Q: What does rVV10 give for Ge$_{2}$PtS$_{6}$ in #12?
A: The volume of the unit cell (18 atoms) is 363.0 Å³.